Computed values

When V4InC2P (P-6m2) is calculated with r2SCAN, the field gradient Vzz (P) is -3.52 ×10²¹ V/m² and the field gradient's asymmetry (P) is 0.00.

When Y5Bi3S (No. 193) is calculated with r²SCAN+rVV10, the field gradient Vzz (Bi) is 19.9 ×10²¹ V/m², the field gradient's asymmetry (Bi) is 0.10, the quadrupole coupling size (Bi) is 203 MHz, the highest NQR line (Bi) is 33.8 MHz, the field gradient Vzz (S) is -2.57 ×10²¹ V/m² and the field gradient's asymmetry (S) is 0.00.

When ScZr2Al (No. 139) is calculated with r2SCAN, the field gradient Vzz (Sc) is -1.24 ×10²¹ V/m², the field gradient's asymmetry (Sc) is 0.00, the quadrupole coupling size (Sc) is 6.62 MHz, the highest NQR line (Sc) is 1.42 MHz, the field gradient Vzz (Zr) is 0.73 ×10²¹ V/m² and the field gradient's asymmetry (Zr) is 0.00.

We ran r2SCAN on SrCaRh2N2 (P-4m2) and found that its field gradient Vzz (Sr) is -3.92 ×10²¹ V/m², its field gradient's asymmetry (Sr) is 0.00, its quadrupole coupling size (Sr) is 28.9 MHz, its highest NQR line (Sr) is 4.82 MHz, its field gradient Vzz (Ca) is -0.30 ×10²¹ V/m² and its field gradient's asymmetry (Ca) is 0.00.

We ran r²SCAN+rVV10 on Rb3MgCd2Cl9 (No. 164) and found that its field gradient Vzz (Mg) is 0.042 ×10²¹ V/m², its field gradient's asymmetry (Mg) is 0.00, its quadrupole coupling size (Mg) is 0.200 MHz, its highest NQR line (Mg) is 0.060 MHz, its field gradient Vzz (Cd) is -0.143 ×10²¹ V/m² and its field gradient's asymmetry (Cd) is 0.00.

We ran r2SCAN on Sr3CoON2 (No. 123) and found that its field gradient Vzz (Co) is -25.9 ×10²¹ V/m², its field gradient's asymmetry (Co) is 0.04, its quadrupole coupling size (Co) is 263 MHz, its highest NQR line (Co) is 56.4 MHz, its field gradient Vzz (O) is -1.43 ×10²¹ V/m² and its field gradient's asymmetry (O) is 0.02.

We ran r²SCAN+rVV10 on AgFe2GaTe4 (I-42m) and found that its field gradient Vzz (Ag) is 0.17 ×10²¹ V/m², its field gradient's asymmetry (Ag) is 0.10, its field gradient Vzz (Fe) is 15.4 ×10²¹ V/m², its field gradient's asymmetry (Fe) is 0.00, its field gradient Vzz (Ga) is -1.22 ×10²¹ V/m² and its field gradient's asymmetry (Ga) is 0.00.

We ran r²SCAN+rVV10 on C20H13N3OS (P-1) and found that its field gradient Vzz (O) is 17.3 ×10²¹ V/m², its field gradient's asymmetry (O) is 0.70, its quadrupole coupling size (O) is 10.7 MHz, its highest NQR line (O) is 2.98 MHz, its field gradient Vzz (S) is 19.7 ×10²¹ V/m² and its field gradient's asymmetry (S) is 0.03.

When Tl4CdPu3O12 (No. 229) is calculated with r²SCAN+U, the field gradient Vzz (Tl) is 4.79 ×10²¹ V/m², the field gradient's asymmetry (Tl) is 0.04, the field gradient Vzz (Cd) is -0.144 ×10²¹ V/m² and the field gradient's asymmetry (Cd) is 0.00.

We ran r²SCAN+rVV10 on bismuth telluride bromide (No. 186) and found that its field gradient Vzz (Br) is 4.01 ×10²¹ V/m², its field gradient's asymmetry (Br) is 0.00, its quadrupole coupling size (Br) is 29.9 MHz and its highest NQR line (Br) is 15.0 MHz.

We ran r2SCAN on SrLaIn (No. 194) and found that its field gradient Vzz (Sr) is 1.43 ×10²¹ V/m², its field gradient's asymmetry (Sr) is 0.00, its quadrupole coupling size (Sr) is 10.6 MHz, its highest NQR line (Sr) is 1.76 MHz, its field gradient Vzz (La) is -3.85 ×10²¹ V/m² and its field gradient's asymmetry (La) is 0.00.

When K2NiO2 (No. 139) is calculated with r²SCAN+U, the field gradient Vzz (K) is 1.75 ×10²¹ V/m², the field gradient's asymmetry (K) is 0.00, the quadrupole coupling size (K) is 2.55 MHz, the highest NQR line (K) is 1.27 MHz, the field gradient Vzz (Ni) is 0.75 ×10²¹ V/m² and the field gradient's asymmetry (Ni) is 0.00.

When InTa3S6 (No. 193) is calculated with r2SCAN, the field gradient Vzz (In) is -4.35 ×10²¹ V/m², the field gradient's asymmetry (In) is 0.00, the quadrupole coupling size (In) is 81.3 MHz, the highest NQR line (In) is 13.5 MHz, the field gradient Vzz (S) is -2.11 ×10²¹ V/m² and the field gradient's asymmetry (S) is 0.38.

When Pd2GeSi (Pmn21) is calculated with r2SCAN, the field gradient Vzz (Ge) is -6.72 ×10²¹ V/m², the field gradient's asymmetry (Ge) is 0.10, the quadrupole coupling size (Ge) is 31.8 MHz, the highest NQR line (Ge) is 5.30 MHz, the field gradient Vzz (Si) is -2.40 ×10²¹ V/m² and the field gradient's asymmetry (Si) is 0.44.

When Rb4YPu3O12 (No. 71) is calculated with r²SCAN+U, the field gradient Vzz (Rb) is -1.56 ×10²¹ V/m², the field gradient's asymmetry (Rb) is 0.77, the quadrupole coupling size (Rb) is 5.05 MHz, the highest NQR line (Rb) is 2.76 MHz, the field gradient Vzz (Y) is -2.94 ×10²¹ V/m² and the field gradient's asymmetry (Y) is 0.26.

When YRe4B4 (P42/nmc) is calculated with r2SCAN, the field gradient Vzz (B) is 0.40 ×10²¹ V/m², the field gradient's asymmetry (B) is 0.83, the quadrupole coupling size (B) is 0.390 MHz and the highest NQR line (B) is 0.216 MHz.

When YNiBi (No. 186) is calculated with r2SCAN, the field gradient Vzz (Y) is 1.59 ×10²¹ V/m², the field gradient's asymmetry (Y) is 0.00, the field gradient Vzz (Ni) is -1.11 ×10²¹ V/m², the field gradient's asymmetry (Ni) is 0.00, the quadrupole coupling size (Ni) is 4.34 MHz and the highest NQR line (Ni) is 2.17 MHz.

We ran r2SCAN on U3B2C4 (Immm) and found that its field gradient Vzz (B) is 1.05 ×10²¹ V/m², its field gradient's asymmetry (B) is 0.16, its quadrupole coupling size (B) is 1.03 MHz, its highest NQR line (B) is 0.517 MHz, its field gradient Vzz (C) is -0.95 ×10²¹ V/m² and its field gradient's asymmetry (C) is 0.10.

When KTaP2O6(P2O7) (No. 19) is calculated with r2SCAN, the field gradient Vzz (K) is -1.51 ×10²¹ V/m², the field gradient's asymmetry (K) is 0.31, the quadrupole coupling size (K) is 2.21 MHz, the highest NQR line (K) is 1.12 MHz, the field gradient Vzz (Ta) is -3.97 ×10²¹ V/m² and the field gradient's asymmetry (Ta) is 0.31.

We ran r2SCAN on Hf2Fe3Si (No. 194) and found that its field gradient Vzz (Si) is -1.69 ×10²¹ V/m² and its field gradient's asymmetry (Si) is 0.00.

We ran r²SCAN+rVV10 on LaI4 (No. 2) and found that its field gradient Vzz (La) is -5.91 ×10²¹ V/m², its field gradient's asymmetry (La) is 0.52, its quadrupole coupling size (La) is 29.4 MHz and its highest NQR line (La) is 6.13 MHz.

When ScHfRhZn (P4mm) is calculated with r2SCAN, the field gradient Vzz (Sc) is -0.76 ×10²¹ V/m², the field gradient's asymmetry (Sc) is 0.00, the quadrupole coupling size (Sc) is 4.02 MHz, the highest NQR line (Sc) is 0.861 MHz, the field gradient Vzz (Hf) is 4.31 ×10²¹ V/m² and the field gradient's asymmetry (Hf) is 0.00.

We ran r²SCAN+rVV10 on Y8P3Te4S (No. 166) and found that its field gradient Vzz (P) is -0.31 ×10²¹ V/m², its field gradient's asymmetry (P) is 0.22, its field gradient Vzz (S) is -0.09 ×10²¹ V/m², its field gradient's asymmetry (S) is 0.00, its quadrupole coupling size (S) is 0.158 MHz and its highest NQR line (S) is 0.079 MHz.

When Ag2AtF·H2O (No. 4) is calculated with r²SCAN+rVV10, the field gradient Vzz (F) is 1.47 ×10²¹ V/m² and the field gradient's asymmetry (F) is 0.65.